| Crystal | Space group | Method | Wavelength (dip in reflectance) [nm] | Reflectance (dip in reflectance) [%] |
|---|---|---|---|---|
| hexagonal SnNbTe₂ | #187 | r²SCAN+rVV10 | 420 | 39 |
| hexagonal SmCd₂ | #191 | r²SCAN | 500 | 43 |
| hexagonal MgCuSn | #186 | r²SCAN | 680 | 42 |
| orthorhombic Th₂RuB₁₀ | #55 | r²SCAN | 520 | 35 |
| AgZn3Al | Cm | r²SCAN | 410 | 74 |
| tetragonal Sr₂Pd₄GeAs₃ | #115 | r²SCAN | 410 | 21 |
| rhombohedral Hf₄ZnC₂N | #166 | r²SCAN | 510 | 43 |
| BaMg5In7 | Imm2 | r²SCAN | 670 | 72 |
| hexagonal YbGa₂ | #191 | r²SCAN | 710 | 45 |
| HfNiRh2 | P4/mmm | r²SCAN | 650 | 44 |
| orthorhombic Ca₇SnGe₂N₂ | #65 | r²SCAN | 580 | 35 |
| tetragonal PrGa₂Al₂ | #139 | r²SCAN | 390 | 57 |
| cubic TiPtZn₂ | #216 | r²SCAN | 460 | 43 |
| orthorhombic La₃Cu₂Al₃ | #63 | r²SCAN | 630 | 57 |
| Y2CuGa3 | Pmm2 | r²SCAN | 400 | 40 |
| tetragonal Sr₂RhInN | #123 | r²SCAN | 740 | 61 |